Calculated properties

Compound; Space group; Theory; Result
half-Heusler TiPtSn; -; r²SCAN+rVV10; "unit-cell volume 234.7 Å³; number of atoms in the cell 12"
hexagonal Ge1 Mn1 N2; P63/mmc, No. 194; r2SCAN; "cell volume (Z = 2) 85.67 Å³; volume per atom 10.71 Å³"